First-principles data

When Sr2CuPdO5 (Cmc21) is calculated with r2SCAN+U, the E_above_hull is 74 meV/atom and the ρ is 6.00 g/cm^3.